Simulation summary

Formula, Space group, Method, Remark, Result
ordered GeSe₀.₇₅S₀.₂₅, Pmn2₁, r2SCAN, -, volume of the unit cell (16 atoms) 369.3 Å³
TiAu₄Zn₃, P4/mmm, r2SCAN, -, unit cell volume (Z = 1) 128.0 Å³
KLiBaF₄, Cmcm, r2SCAN, -, unit cell volume (Z = 4) 417.2 Å³
As4P3I3, Cm, PBE+D3(BJ), -, unit cell volume (Z = 2) 508.3 Å³; volume per atom 25.41 Å³
LuScTa₂O₈, P2, r2SCAN, -, cell volume V (Z = 1) 145.5 Å³; volume per atom 12.12 Å³
Sc5SiSe4S, C2/m, PET-OMAD-S (machine-learned potential), -, unit cell volume 458.8 Å³; number of formula units Z 2
ZrGe₇O₁₆, P2, HSE06, -, unit cell volume 405.4 Å³; number of formula units Z 1; volume per atom 16.89 Å³
La₃SeS₂, P3̄m1, PET-OMAD-S (machine-learned potential), -, volume of the conventional unit cell (Z = 1) 153.0 Å³
CaGa7, C2/m, r2SCAN, -, unit cell volume 319.0 Å³; number of formula units Z 2
AuPdIn2, P3m1, PBEsol, -, volume of the conventional unit cell 78.69 Å³; number of atoms in the cell 4; volume per atom 19.67 Å³
rhombohedral perovskite potassium niobate, -, PBE, -, "unit-cell volume (hexagonal axes, Z = 3) 200.8 Å³"
KLaTi₂O₆, Amm2, LDA, doubtful, unit cell volume 229.7 Å³; number of formula units Z 2
MgZrZn, P4/nmm, r2SCAN+SOC, -, cell volume V (Z = 2) 117.0 Å³; volume per atom 19.51 Å³
kalsilite (KAlSiO4), P63, PET-OMAD-S (machine-learned potential), -, conventional cell volume (14 atoms) 202.5 Å³
BaSrHf₂O₆, P4/mmm, PBE, -, unit cell volume 146.6 Å³; number of formula units Z 1
Au3NbTe4, P-43m, LDA, -, cell volume 228.9 Å³; number of atoms in the cell 8; volume per atom 28.62 Å³
PrAg₂Cd, Fm3̄m, r2SCAN, -, unit cell volume (Z = 4) 361.1 Å³
Ac3AgHg2, Cmmm, r2SCAN, -, conventional cell volume (12 atoms) 385.7 Å³
MgSnCu₃Ag, R3m, r2SCAN, -, volume of the conventional unit cell (hexagonal axes) 279.8 Å³; number of atoms in the cell 18
LiAgOsBr₆, P3̄1c, r2SCAN+rVV10, -, unit-cell volume 454.9 Å³; number of formula units Z 2
LaGeO₂(PO₄), P1̄, r2SCAN+rVV10, -, conventional cell volume (Z = 8) 809.3 Å³
RbKNaP, F-43m, LDA, -, cell volume V (Z = 4) 414.2 Å³; volume per atom 25.89 Å³
Sr₄Cu₄Bi₃Sb, Imm2, PET-OMat-S (machine-learned potential), -, cell volume (Z = 2) 666.3 Å³
BaZnSn, Cmcm, MACE-MPA-0 (machine-learned potential), -, volume of the unit cell 386.4 Å³; number of formula units Z 4; volume per atom 32.20 Å³